DFT results

| compound | space group | system | theory | remark | result |
|---|---|---|---|---|---|
| CoRe2O8·4H2O | P-1 | - | r2SCAN+U+rVV10 | - | electron occupation of the 1s subshell per hydrogen atom 0.3; occupied H 1s band center relative to the valence band maximum -7.53 eV |
| tetragonal intermetallic TiNb$_{2}$Ga$_{4}$ | #139 | - | DFT-PBEsol | - | density of states within about 0.2 eV of the Fermi energy 0.298 states/eV per atom; Hill-averaged shear modulus G$_{H}$ 83.23 GPa; E$_{VRH}$ 208.6 GPa; second-order elastic constant C$_{11}$ 226.4 GPa; second-order elastic constant C$_{12}$ 117.5 GPa; second-order elastic constant C$_{13}$ 85.30 GPa |
| rhombohedral calcium rhodium boride (CaRh$_{12}$B$_{6}$) | #166 | - | DFT-r2SCAN | - | Ca-site V$_{zz}$ -1.43 ×10²¹ V/m²; EFG asymmetry parameter η at the Ca site 0.00; unsigned quadrupole coupling constant (QCC) of Ca 1.41 MHz; highest Ca NQR frequency 0.303 MHz; B-site V$_{zz}$ 0.61 ×10²¹ V/m²; EFG asymmetry parameter η at the B site 0.76 |
| tetragonal indium aluminum arsenide (In$_{2}$AlAs$_{3}$) | #119 | - | DFT-r2SCAN | - | mean atomic volume 26.4 Å³/atom |
| rhombohedral TiLiNaTeO$_{6}$ | #146 | - | G0W0+BSE | - | E$_{b}$^exc of the direct-exciton ground state 1.000 eV; E$_{X}$ (lowest bright state) 4.776 eV; index of refraction n at a wavelength of 589 nm accounting for electron-hole attraction 1.948 |
| ZnCoF6 | R-3 | (01-12) surface, ending in F over 2 F, from the bulk band edges | r2SCAN+U | - | surface EA 8.03 eV |
| tetragonal zinc tungsten nitride (Zn$_{3}$WN$_{4}$) | #121 | - | PET-OMat-S (machine-learned potential) | - | Hill-averaged shear modulus G$_{H}$ 61.97 GPa; E$_{VRH}$ 161.6 GPa; second-order elastic constant C$_{11}$ 194.5 GPa; second-order elastic constant C$_{12}$ 107.6 GPa; second-order elastic constant C$_{13}$ 110.9 GPa; second-order elastic constant C$_{33}$ 189.7 GPa |
| Ga2AlN3 | Imm2 | N vacancy, site 4d at 0 0.16 0.76 | DFT-HSE06 | - | (3+/2+) level relative to the valence band maximum 0.42 eV; (3+/2+) level's depth below the conduction band minimum 3.34 eV; (2+/+) level relative to the valence band maximum 0.48 eV; (2+/+) level's depth below the conduction band minimum 3.28 eV; (+/0) level relative to the valence band maximum 3.28 eV; (+/0) level's depth below the conduction band minimum 0.49 eV |
| tetragonal Al$_{2}$ZnGeN$_{4}$ | #121 | - | DFT-r2SCAN | - | temperature coefficient of the valence band edge at 300 K (fixed lattice) 0.20 meV/K; shift of the valence band top due to zero-point vibrations in a fixed cell 161 meV; valence band edge shift at 300 K (fixed lattice) 191 meV |
| Au4SiP8 | I41/a | - | DFT-r2SCAN | - | nearest-neighbour P–P distance 2.18 Å; minimum Si–P interatomic distance 2.27 Å; minimum Au–P interatomic distance 2.37 Å |
| tetragonal Mg$_{5}$TeSe$_{4}$ | #119 | selenium interstitial migration, path: the easiest | HSE06 on a learned potential's paths | - | activation energy for migration 0.56 eV |
| tetragonal intermetallic Mg$_{4}$Pt$_{5}$Zn | #123 | - | DFT-r2SCAN | - | average Bader volume of Mg 5.1 Å^3; average Bader volume of Pt 24.3 Å^3; average Bader volume of Zn 10.1 Å^3 |
| orthorhombic intermetallic La$_{6}$ZnIn$_{5}$ | #65 | - | DFT-r2SCAN | - | G 23.1 GPa; Young's modulus (Y) 60.2 GPa; ν 0.30; ρ$_{calc}$ 6.70 g/cm3; bulk modulus B 50.2 GPa; universal anisotropy 2.8 |
| monoclinic Co$_{2}$Ca$_{3}$Si$_{4}$O$_{14}$ | #8 | - | r2SCAN+U | - | upper bound on the polarization switching barrier 190 meV per atom |
| rhombohedral intermetallic Ba$_{2}$RhCuGa$_{6}$ | #166 | - | DFT-r2SCAN | - | electron occupation of the 5p subshell per barium atom 5.9; occupied Ba 5p band centre relative to E$_{F}$ -13.94 eV; electron occupation of the 4d subshell per rhodium atom 8.4; occupied Rh 4d band centre relative to E$_{F}$ -2.86 eV; electron occupation of the 3d subshell per copper atom 9.7; occupied Cu 3d band centre relative to E$_{F}$ -3.47 eV |
| Tl2CdNp3O12 | C2/m | - | r2SCAN+U | - | E$_{hull}$ 125 meV per atom; ρ$_{calc}$ 7.00 g/cm3 |
| monoclinic CoV$_{2}$O$_{10}$P$_{2}$ | #14 | - | r2SCAN+U | - | minimum P–O interatomic distance 1.52 Å; minimum V–O interatomic distance 1.66 Å; minimum Co–O interatomic distance 2.07 Å |
| hexagonal holmium rhodium silicide (Ho$_{2}$RhSi$_{3}$) | #194 | - | DFT-r2SCAN | - | Drude plasma frequency 2.9 eV; rms electron speed at E$_{F}$ 0.50 ×10⁶ m/s; logarithmic average phonon frequency ω$_{log}$ 19 meV; coupling-weighted RMS phonon energy 25 meV; λ⟨ω²⟩ 160 meV²; phonon energy at which the cumulative electron-phonon coupling λ(ω) reaches half its total 19 meV |
| cubic intermetallic Mn$_{7}$Co | #229 | - | DFT-r2SCAN | - | magnetization M 0.71 Bohr magnetons per atom |
| Pd$_{7}$Se$_{4}$(100) on top of MgS(100) | - | - | r2SCAN+rVV10 | - | closest atomic contact across the interface 2.39 Å |
| triclinic C$_{12}$H$_{13}$NO$_{8}$ | #2 | - | r2SCAN+rVV10 | - | E$_{hull}$ 145 meV per atom; cohesive energy per atom 5.00 eV per atom; ρ$_{calc}$ 1.61 g/cm3 |
| NbCo | Pnma | - | DFT-r2SCAN | - | DOS at E$_{F}$ 0.44 per eV per atom |
| InAs(100)/cubic CuI(100) heterostructure, coincidence cell 2 | - | - | r2SCAN+rVV10 | not checked against measurements | VBM of InAs relative to CuI -0.79 eV; CBM of InAs relative to CuI -2.29 eV |
| Ag2TlGaSSe3 | P1 | - | DFT-r2SCAN | - | lowest ω$_{opt}$(Γ) (< 0 if imaginary) 21.88 1/cm |